DFT results

Q: What does PBEsol + spin-orbit coupling give for A15 Mo$_3$Pt in Pm$\bar{3}$n?
A: The Tc with μ* = 0.10 is 11 K and the Tc with μ* = 0.16 is 7.3 K.